First-principles data

Pt/Ru(0001) under −1.5% strain at 300 °C and 100 Pa / our DFT code (PBE) / lowest swap energy with the first subsurface layer: 0.48 eV / activation barrier for the O + H reaction: 0.65 eV / activation energy for OH + H: 0.25 eV / log10 t_clean (t_clean in seconds): -5.01
Cu/Ru(0001) under −1% strain at 70 °C and 10 Pa / RPBE / lowest swap energy with the first subsurface layer: 1.44 eV / activation barrier for the O + H reaction: 1.19 eV
Rh(111) at 160 °C and 100 Pa / VASP (RPBE) / lowest swap energy with the first subsurface layer: 0.00 eV / activation barrier for the O + H reaction: 1.26 eV / activation energy for OH + H: 0.92 eV / log10 t_clean (t_clean in seconds): 1.51